{"formula": "LiCoGa5", "sg": "P4/mmm", "xc": "r2SCAN meta-GGA", "EFG V_zz (Li) [×10²¹ V/m²]": -0.01, "EFG V_zz (Co) [×10²¹ V/m²]": 1.23, "Co quadrupolar asymmetry parameter η_Q": 0.00, "magnitude of e²qQ/h at the Co site [MHz]": 12.5, "highest Co NQR frequency [MHz]": 2.69}
{"formula": "LiNd2S3", "sg": "C2/m", "xc": "r2SCAN meta-GGA", "volumetric mass density [g/cm^3]": 4.76, "decomposition energy (negative if stable) [meV atom⁻¹]": 28, "density of states at the Fermi level [per eV per atom]": 0.33}
{"formula": "La2Zn3", "sg": "Fdd2", "xc": "r2SCAN meta-GGA", "bare conduction-electron plasma energy E_p [eV]": 2.44, "lowest of the three principal unscreened plasma energies [eV]": 2.12, "lowest plasmon frequency [eV]": 11.73, "−ε′/ε″ (633 nm)": 0.50, "solar absorptance of an opaque sample [%]": 33, "fraction of daylight transmitted by a 10-nm-thick film [%]": 24}
{"formula": "Li5CrBr8", "sg": "Cmmm", "xc": "r2SCAN+U", "root-mean-square displacement of bromine atoms along a at 298 K [Å]": 0.134, "rms displacement of Br along the b axis at 298 K [Å]": 0.131, "√⟨u_c²⟩ of Br at 298 K [Å]": 0.131}
{"formula": "MgMn2AuN", "sg": "P4/mmm", "xc": "r2SCAN meta-GGA", "minimum manganese–nitrogen bond distance d_min [Å]": 2.01, "minimum magnesium–nitrogen bond distance d_min [Å]": 2.14, "minimum magnesium–gold bond distance d_min [Å]": 2.84}
{"formula": "Na6CrP4", "sg": "P63mc", "xc": "r2SCAN meta-GGA", "conduction-band effective mass [m₀]": 2.90}
{"formula": "scheelite-type RbReO4", "xc": "r2SCAN meta-GGA", "conduction-band Fröhlich electron–phonon coupling constant": 7.69, "hole–LO-phonon Fröhlich coupling α_h": 13.0, "effective LO phonon energy ħω_LO [meV]": 25}
{"formula": "Co2AlGe2", "sg": "P-3m1", "xc": "r2SCAN meta-GGA", "orbital-resolved DOS at E_F for Co 3d (eV⁻¹ per Co atom)": 0.54, "orbital-resolved DOS at E_F for Al 3p (eV⁻¹ per Al atom)": 0.11, "orbital-resolved DOS at E_F for Ge 4s (eV⁻¹ per Ge atom)": 0.062, "orbital-resolved DOS at E_F for Ge 4p (eV⁻¹ per Ge atom)": 0.12}